According to r2SCAN, Ca3Ag2Ge (space group P-3m1) has an energy above the ground-state hull of 49 meV per atom, an E$_{coh}$ per atom of 3.10 eV atom⁻¹, a density of states at the Fermi energy of 0.33 per eV per atom, a γ$_{bare}$ of 4.68 mJ/(mol K²) and a density ρ of 4.66 g cm⁻³.
At the r2SCAN level, Sc$_{6}$Sn$_{2}$CN (space group P4/mmm, tetragonal) shows an energy above the ground-state hull of 0.0 meV per atom, an E$_{coh}$ per atom of 5.40 eV atom⁻¹, a density of states at the Fermi energy of 0.54 per eV per atom, a γ$_{bare}$ of 12.7 mJ/(mol K²), a density ρ of 4.91 g cm⁻³ and a formation energy per atom including spin-orbit coupling of -1.096 eV atom⁻¹.
According to r2SCAN, Sc$_{5}$Sn$_{3}$ (space group I4/mcm, tetragonal) has an energy above the ground-state hull of 31 meV per atom, an E$_{coh}$ per atom of 4.46 eV atom⁻¹, a density of states at the Fermi energy of 0.52 per eV per atom, a γ$_{bare}$ of 9.92 mJ/(mol K²), a density ρ of 5.18 g cm⁻³ and a formation energy per atom including spin-orbit coupling of -0.723 eV atom⁻¹.
At the r2SCAN level, Sc$_{6}$N$_{2}$S (space group C2/m, monoclinic) shows an energy above the ground-state hull of 101 meV per atom, an E$_{coh}$ per atom of 5.43 eV atom⁻¹, a density of states at the Fermi energy of 0.68 per eV per atom, a γ$_{bare}$ of 14.31 mJ/(mol K²) and a density ρ of 3.45 g cm⁻³.
According to r2SCAN, Sc$_{4}$MoRu$_{5}$ (space group P4/mmm, tetragonal) has an energy above the ground-state hull of 58 meV per atom, an E$_{coh}$ per atom of 5.79 eV atom⁻¹, a density of states at the Fermi energy of 0.54 per eV per atom, a γ$_{bare}$ of 12.6 mJ/(mol K²) and a density ρ of 8.13 g cm⁻³.
According to r2SCAN, Y$_{3}$HfZn$_{4}$ (space group P4/mmm, tetragonal) has an energy above the ground-state hull of 42 meV per atom, an E$_{coh}$ per atom of 3.40 eV atom⁻¹, a density of states at the Fermi energy of 0.82 per eV per atom, a γ$_{bare}$ of 15.44 mJ/(mol K²), a density ρ of 6.90 g cm⁻³ and a formation energy per atom including spin-orbit coupling of -0.322 eV atom⁻¹.
At the r2SCAN level, Pd$_{5}$In (space group Cmmm, orthorhombic) shows an energy above the ground-state hull of 3 meV per atom, an E$_{coh}$ per atom of 4.16 eV atom⁻¹, a density of states at the Fermi energy of 0.77 per eV per atom, a γ$_{bare}$ of 10.86 mJ/(mol K²) and a density ρ of 11.49 g cm⁻³.
According to r2SCAN, Ag$_{2}$Ga$_{3}$Al$_{3}$ (space group C2/m, monoclinic) has an energy above the ground-state hull of 145 meV per atom, an E$_{coh}$ per atom of 3.01 eV atom⁻¹, a density of states at the Fermi energy of 0.32 per eV per atom, a γ$_{bare}$ of 6.00 mJ/(mol K²) and a density ρ of 6.04 g cm⁻³.
According to r2SCAN, LaTiB4 (space group P6/mmm) has an energy above the ground-state hull of 128 meV per atom, an E$_{coh}$ per atom of 6.25 eV atom⁻¹, a density of states at the Fermi energy of 0.31 per eV per atom, a γ$_{bare}$ of 4.44 mJ/(mol K²) and a density ρ of 5.84 g cm⁻³.
At the r2SCAN level, Li5RuO6 (space group C2/m) shows an energy above the ground-state hull of 11 meV per atom, an E$_{coh}$ per atom of 4.32 eV atom⁻¹, a density of states at the Fermi energy of 0.31 per eV per atom, a γ$_{bare}$ of 8.8 mJ/(mol K²) and a density ρ of 3.83 g cm⁻³.
According to r2SCAN, Ni$_{5}$InAs (space group P4/mmm, tetragonal) has an energy above the ground-state hull of 2 meV per atom, an E$_{coh}$ per atom of 4.25 eV atom⁻¹, a density of states at the Fermi energy of 0.18 per eV per atom, a γ$_{bare}$ of 2.94 mJ/(mol K²) and a density ρ of 8.96 g cm⁻³.
According to r2SCAN, Hf$_{3}$Ti$_{2}$Zn$_{3}$ (space group Immm, orthorhombic) has an energy above the ground-state hull of 42 meV per atom, an E$_{coh}$ per atom of 4.28 eV atom⁻¹, a density of states at the Fermi energy of 0.51 per eV per atom, a γ$_{bare}$ of 9.60 mJ/(mol K²), a density ρ of 9.68 g cm⁻³ and a formation energy per atom including spin-orbit coupling of -0.173 eV atom⁻¹.
According to r2SCAN, YbFeNiGe$_{2}$ (space group I$\bar{4}$m2, tetragonal) has an energy above the ground-state hull of 41 meV per atom, an E$_{coh}$ per atom of 4.30 eV atom⁻¹, a density of states at the Fermi energy of 0.92 per eV per atom, a γ$_{bare}$ of 10.85 mJ/(mol K²), a density ρ of 8.81 g cm⁻³ and a formation energy per atom including spin-orbit coupling of -0.494 eV atom⁻¹.
According to r2SCAN, Ti4Cr2Ge3C3 (space group C2/c) has an energy above the ground-state hull of 52 meV per atom, an E$_{coh}$ per atom of 5.61 eV atom⁻¹, a density of states at the Fermi energy of 0.69 per eV per atom, a γ$_{bare}$ of 19.6 mJ/(mol K²) and a density ρ of 6.00 g cm⁻³.
According to r2SCAN, Cu$_{5}$P (space group C2/m, monoclinic) has an energy above the ground-state hull of 105 meV per atom, an E$_{coh}$ per atom of 3.77 eV atom⁻¹, a density of states at the Fermi energy of 0.32 per eV per atom, a γ$_{bare}$ of 4.56 mJ/(mol K²) and a density ρ of 8.27 g cm⁻³.
According to r2SCAN, MgRuO$_{4}$ (space group Pnc2, orthorhombic) has an energy above the ground-state hull of 76 meV per atom, an E$_{coh}$ per atom of 4.80 eV atom⁻¹, a density of states at the Fermi energy of 0.28 per eV per atom, a γ$_{bare}$ of 3.90 mJ/(mol K²) and a density ρ of 4.97 g cm⁻³.
At the r2SCAN level, LaAu$_{3}$Si (space group I4mm, tetragonal) shows an energy above the ground-state hull of 2 meV per atom, an E$_{coh}$ per atom of 4.45 eV atom⁻¹, a density of states at the Fermi energy of 0.49 per eV per atom, a γ$_{bare}$ of 5.80 mJ/(mol K²), a density ρ of 12 g cm⁻³ and a formation energy per atom including spin-orbit coupling of -0.704 eV atom⁻¹.
At the r2SCAN level, Co$_{4}$Ir$_{3}$ (space group Immm, orthorhombic) shows an energy above the ground-state hull of 78 meV per atom, an E$_{coh}$ per atom of 5.68 eV atom⁻¹, a density of states at the Fermi energy of 1.12 per eV per atom, a γ$_{bare}$ of 18.48 mJ/(mol K²), a density ρ of 15.38 g cm⁻³ and a formation energy per atom including spin-orbit coupling of 0.071 eV atom⁻¹.
According to r2SCAN, Ta2Nb5Mo (space group I4/mmm) has an energy above the ground-state hull of 28 meV per atom, an E$_{coh}$ per atom of 6.74 eV atom⁻¹, a density of states at the Fermi energy of 1.21 per eV per atom, a γ$_{bare}$ of 22.72 mJ/(mol K²), a density ρ of 10.84 g cm⁻³ and a formation energy per atom including spin-orbit coupling of -0.033 eV atom⁻¹.
According to r2SCAN, La6Ru2IrAu (space group R3) has an energy above the ground-state hull of 77 meV per atom, an E$_{coh}$ per atom of 5.15 eV atom⁻¹, a density of states at the Fermi energy of 0.49 per eV per atom, a γ$_{bare}$ of 11.6 mJ/(mol K²), a density ρ of 7.74 g cm⁻³ and a formation energy per atom including spin-orbit coupling of -0.464 eV atom⁻¹.
According to r2SCAN+U, Mn$_{3}$O$_{5}$F (space group P2/m, monoclinic) has an energy above the ground-state hull of 38 meV per atom, a density of states at the Fermi energy of 0.16 per eV per atom, a γ$_{bare}$ of 3.51 mJ/(mol K²) and a density ρ of 4.95 g cm⁻³.
At the r2SCAN+rVV10 level, SrCaNi (space group P21/m) shows an energy above the ground-state hull of 44 meV per atom, an E$_{coh}$ per atom of 3.04 eV atom⁻¹, a density of states at the Fermi energy of 0.70 per eV per atom, a γ$_{bare}$ of 4.95 mJ/(mol K²) and a density ρ of 3.23 g cm⁻³.
At the r2SCAN level, Rh$_{2}$SnSi (space group P2$_{1}$/c, monoclinic) shows an energy above the ground-state hull of 0.0 meV per atom, an E$_{coh}$ per atom of 5.40 eV atom⁻¹, a density of states at the Fermi energy of 0.40 per eV per atom, a γ$_{bare}$ of 3.72 mJ/(mol K²), a density ρ of 9.12 g cm⁻³ and a formation energy per atom including spin-orbit coupling of -0.696 eV atom⁻¹.
According to r2SCAN, Y2ZrCo2 (space group Immm) has an energy above the ground-state hull of 101 meV per atom, an E$_{coh}$ per atom of 4.75 eV atom⁻¹, a density of states at the Fermi energy of 0.84 per eV per atom, a γ$_{bare}$ of 9.85 mJ/(mol K²) and a density ρ of 6.21 g cm⁻³.